rhombohedral PbFrF3 (R3c) by r2SCAN+SOC → unit cell volume (hexagonal axes, 30 atoms) 680.9 Å³, volume per atom 22.70 Å³
trigonal Al3PdAg (P3m1) by PBEsol → unit cell volume 82.71 Å³, number of formula units Z 1, volume per atom 16.54 Å³
monoclinic Fe8Mn3O16 (P2) by r2SCAN+U → unit cell volume (Z = 1) 295.9 Å³, volume per atom 10.96 Å³
monoclinic NaSeO2Br (P2_1/m) by r2SCAN → unit cell volume (Z = 2) 182.3 Å³
hexagonal Mn3Sr4F14 (P-62m) by PBE+U → unit cell volume (21 atoms) 304.9 Å³
orthorhombic potassium strontium hexanitrocuprate(II) (Fmmm) by r2SCAN+U → unit cell volume (Z = 4) 1180 Å³
orthorhombic Mg2BaO3 (Immm) by rigid-ion Morse (force field) → unit cell volume (Z = 2) 160.0 Å³
hexagonal Al3Ni2Ce (P6/mmm) by vdW-DF-cx → unit cell volume (Z = 1) 95.76 Å³, volume per atom 15.96 Å³